{"formula": "monoclinic zinc manganese iodide Zn2MnI6", "sg": "C2/m", "xc": "r²SCAN+U+rVV10 shifted to the HSE06 gap", "refractive index at long wavelengths": 2.14, "electronic permittivity": 4.58, "refractive index at 589 nm": 2.23, "birefringence at long wavelengths": 0.086, "birefringence at 589 nm": 0.103, "Abbe number": 17}
{"formula": "monoclinic barium nickel neptunium oxide BaNiNpO6", "sg": "C2", "case": "for T = 300 K", "xc": "r²SCAN+U", "lattice thermal conductivity within one 100 nm grain (a) [W/(m K)]": 2.4, "lattice thermal conductivity within one 100 nm grain (b) [W/(m K)]": 2.4, "lattice thermal conductivity within one 100 nm grain (c) [W/(m K)]": 1.8}